Computed values

r2SCAN meta-GGA predicts that Yb$_7$Ni$_4$InGe$_{12}$ in P4/m, no. 83 has a cell volume (Z = 1) of 447.4 Å³.
DFT (PBEsol) gives La2YLuO6 in Pm a cell volume of 144.3 Å³ and a number of atoms in the cell of 10.
GFN1-xTB (tight binding) gives AgI (silver monoiodide) in Fm$\bar{3}$m, no. 225 a cell volume of 231.4 Å³ and a number of atoms in the cell of 8.
r2SCAN meta-GGA gives Cs$_4$Rb$_4$Au$_7$Br in P$\bar{4}$3m, no. 215 a cell volume (16 atoms) of 598.2 Å³.
HSE06 hybrid DFT predicts that Mg$_7$ZnSeTe$_7$ in Pmm2, no. 25 has a cell volume of 514.5 Å³, a number of atoms in the cell of 16 and a volume per atom of 32.15 Å³.
r2SCAN meta-GGA predicts that GaVO4 in Pc has a cell volume of 227.3 Å³, a number of atoms in the cell of 12 and a volume per atom of 18.94 Å³.
r2SCAN meta-GGA predicts that Ce$_3$FeC$_3$ in P6$_3$/m, no. 176 has a cell volume (Z = 2) of 247.9 Å³ and a volume per atom of 17.71 Å³.
DFT-LDA gives Cu$_2$FeSnS$_4$ (copper iron tin sulphide) in Fmm2, no. 42 a cell volume (32 atoms) of 588.7 Å³.
r²SCAN+rVV10 predicts that CsBiBeCl$_6$ in P3, no. 143 has a cell volume (9 atoms) of 266.3 Å³.
DFT (PBE) gives GaBP$_2$ in R3m, no. 160 a cell volume (hexagonal axes) of 193.0 Å³, a number of formula units Z of 3 and a volume per atom of 16.09 Å³.
SOGGA gives VCo3 in Pm-3m a cell volume of 41.27 Å³ and a number of formula units Z of 1.
r²SCAN+rVV10 predicts that Hg$_2$ZnS$_3$ in Imm2, no. 44 has a cell volume (Z = 2) of 279.2 Å³.
HSE06 hybrid DFT predicts that Pb6SSeTe4 in Cm has a cell volume of 781.3 Å³ and a number of atoms in the cell of 24.
rev-vdW-DF2 gives cubic strontium titanium trioxide a cell volume (5 atoms) of 60.57 Å³.
r²SCAN+rVV10 predicts that AlCl3 in P6_3/mmc has a cell volume (Z = 2) of 215.0 Å³.
EAM (force field) gives Ni$_2$CuAl$_4$ in R3m, no. 160 (remark: doubtful: it relaxed to a cell whose proportions differ from the given one's by over 8%) a cell volume (hexagonal axes, 21 atoms) of 303.1 Å³.
r2SCAN meta-GGA predicts that Hg$_3$S$_2$F$_2$ in I2$_1$3, no. 199 has a cell volume (Z = 4) of 548.0 Å³.
DFT (PBEsol) gives WSiC2 in P3m1 a cell volume of 46.10 Å³ and a number of formula units Z of 1.
r2SCAN meta-GGA gives NaY$_3$Zn$_2$Bi$_4$ in P6$_3$/mmc, no. 194 a cell volume of 554.4 Å³, a number of formula units Z of 2 and a volume per atom of 27.72 Å³.
r²SCAN+rVV10 gives SrRhN in P4$_2$/mmc, no. 131 a cell volume of 109.1 Å³, a number of formula units Z of 2 and a volume per atom of 18.19 Å³.
MACE-MPA-0 (machine-learned potential) predicts that Ti$_3$Co$_3$GeSi$_2$ in P$\bar{6}$, no. 174 has a cell volume (Z = 1) of 119.1 Å³.
r2SCAN meta-GGA predicts that LiCaGa in P-6m2 has a cell volume of 209.4 Å³ and a number of atoms in the cell of 9.
r²SCAN+rVV10 gives HfCoGa5 in P4/mmm a cell volume (7 atoms) of 108.5 Å³.
r2SCAN meta-GGA gives Cs5KAsI3 in P21/c a cell volume (Z = 8) of 4100 Å³.